Simulation summary

| crystal | space group | case | theory | remark | result |
|---|---|---|---|---|---|
| zinc antimonate (ZnSb₂O₆) | P4₂/mnm | native O interstitial | r²SCAN with HSE06 band edges | - | ZPL (e⁻ capture at q = +1) 2.14 eV; Franck-Condon shift dFC for capture of an electron by a center of charge +1 1.98 eV; average phonon energy ⟨ħω⟩ for electron trapping at a defect of charge +1 38 meV; lower-bound estimate of the Huang–Rhys parameter S for electron trapping in charge state +1 52.2; classical CC-diagram barrier to nonradiative electron trapping by a defect of charge +1 0.00 eV |
| ordered In₀.₂₅Ga₀.₇₅N | P-43m | N-on-In antisite | r²SCAN with HSE06 band edges | further charges may be stable | ZPL (e⁻ capture at q = +2) 1.47 eV; Franck-Condon shift dFC for capture of an electron by a center of charge +2 1.76 eV; average phonon energy ⟨ħω⟩ for electron trapping at a defect of charge +2 14 meV; lower-bound estimate of the Huang–Rhys parameter S for electron trapping in charge state +2 124.8; classical CC-diagram barrier to nonradiative electron trapping by a defect of charge +2 0.01 eV |